{"formula": "Co4 Ga3 Zn1", "sg": "R-3m", "xc": "HSE", "unit cell volume (hexagonal axes, Z = 3) [Å³]": 274.4}
{"formula": "Se4 Ta3 Te4 W1", "sg": "P3m1", "xc": "LDA", "unit cell volume (12 atoms) [Å³]": 268.4}
{"formula": "La3 Sn1", "sg": "I4/mmm", "xc": "GGA-PBEsol", "unit cell volume [Å³]": 241.5, "number of atoms in the cell": 8}
{"formula": "Bi2SSeTe", "sg": "R3m", "xc": "PET-OMAD-S+D3(BJ) (machine-learned potential)", "unit cell volume (hexagonal axes, Z = 3) [Å³]": 409.6, "volume per atom [Å³]": 27.30}
{"formula": "Ge1 Li2 S1 Se3 Sn1", "sg": "Cm", "xc": "GGA-PBEsol", "unit cell volume [Å³]": 365.0, "number of formula units Z": 2}
{"formula": "MnWC2", "sg": "Amm2", "xc": "GGA-PBEsol", "unit cell volume [Å³]": 71.72, "number of formula units Z": 2, "volume per atom [Å³]": 8.965}
{"formula": "Mo1 O6 Sc1 Sr2", "sg": "P-1", "xc": "r2SCAN+U", "unit cell volume (10 atoms) [Å³]": 129.1}
{"formula": "Cd6 S1 Se2 Te3", "sg": "Cm", "xc": "Stillinger-Weber (force field)", "unit cell volume (24 atoms) [Å³]": 724.7}
{"formula": "AlBN2", "sg": "P21/c", "xc": "r²SCAN", "unit cell volume [Å³]": 153.9, "number of atoms in the cell": 16}
{"formula": "Nb2Au", "sg": "P4/nmm", "xc": "GGA-PBEsol", "unit cell volume (6 atoms) [Å³]": 104.2}
{"formula": "KLaF4", "sg": "P-6", "xc": "r²SCAN", "unit cell volume [Å³]": 278.3, "number of atoms in the cell": 18, "volume per atom [Å³]": 15.46}
{"formula": "SnTiS2Se2", "sg": "C2", "xc": "GGA-PBEsol", "unit cell volume [Å³]": 351.4, "number of formula units Z": 2}
{"formula": "LiScSi", "sg": "P-62m", "xc": "r²SCAN", "unit cell volume (Z = 3) [Å³]": 153.8, "volume per atom [Å³]": 17.09}
{"formula": "Ca1 Mg1 N2 Rh2", "sg": "Fmmm", "xc": "HISS", "unit cell volume [Å³]": 686.4, "number of formula units Z": 8}
{"formula": "Mo1 Ni1 Si2", "sg": "P4/mmm", "xc": "GGA-PBEsol", "unit cell volume (Z = 1) [Å³]": 49.67}
{"formula": "SrAu6F8", "sg": "R-3", "xc": "PET-MAD-S 1.6 (machine-learned potential)", "unit cell volume (hexagonal axes) [Å³]": 718.5, "number of formula units Z": 3}
{"formula": "C1 Co1 Y2", "sg": "Immm", "xc": "r²SCAN", "unit cell volume (8 atoms) [Å³]": 164.0, "volume per atom [Å³]": 20.50}
{"formula": "Br1 I1 Sn1", "sg": "Pnma", "xc": "vdW-DF2", "unit cell volume [Å³]": 480.8, "number of atoms in the cell": 12}
{"formula": "silver iodide-IV", "xc": "HSE06+D3", "unit cell volume [Å³]": 117.2, "number of formula units Z": 2}
{"formula": "Ge3 O16 Sn9", "sg": "C222", "xc": "GGA-PBEsol", "unit cell volume [Å³]": 846.2, "number of formula units Z": 2}
{"formula": "Co1 Fe1 Ni2", "sg": "C2/m", "xc": "MEAM (force field)", "unit cell volume [Å³]": 90.00, "number of atoms in the cell": 8}
{"formula": "Dy1 Ni1 Sb2", "sg": "P4/nmm", "xc": "r²SCAN", "unit cell volume [Å³]": 180.0, "number of atoms in the cell": 8}
{"formula": "B1 Co4 Ge1", "sg": "Pnma", "xc": "r²SCAN", "unit cell volume (24 atoms) [Å³]": 246.5}
{"formula": "F72 Se11 Te1", "sg": "P-3", "xc": "optB86b-vdW", "unit cell volume (84 atoms) [Å³]": 1177, "volume per atom [Å³]": 14.01}
{"formula": "Ba2 Cu1 La4 O10 Pt1", "sg": "Cmmm", "xc": "r2SCAN+U", "unit cell volume (36 atoms) [Å³]": 558.7, "volume per atom [Å³]": 15.52}
{"formula": "Mo1 Ru1", "sg": "P4/mmm", "xc": "GGA-PBEsol", "unit cell volume [Å³]": 28.66, "number of formula units Z": 1, "volume per atom [Å³]": 14.33}
{"formula": "Ge5 Si7", "sg": "Cm", "xc": "PET-OMat-S (machine-learned potential)", "unit cell volume [Å³]": 520.1, "number of formula units Z": 2}
{"formula": "hafnium monoxide", "sg": "P-62m", "xc": "r²SCAN", "unit cell volume (6 atoms) [Å³]": 74.64, "volume per atom [Å³]": 12.44}
{"formula": "Cs2Na2HfSe4", "sg": "C222", "xc": "HSE", "unit cell volume [Å³]": 690.7, "number of atoms in the cell": 18}
{"formula": "Be16 Mg4 S3 Se17", "sg": "P-4m2", "xc": "r2SCAN+rVV10", "unit cell volume [Å³]": 728.0, "number of formula units Z": 1}
{"formula": "hexagonal LaBr3", "sg": "P63/m", "xc": "GGA-PBEsol", "unit cell volume (8 atoms) [Å³]": 245.8, "volume per atom [Å³]": 30.72}
{"formula": "MgTaIr2", "sg": "Pmmm", "xc": "MS-B86bl", "unit cell volume [Å³]": 61.79, "number of formula units Z": 1}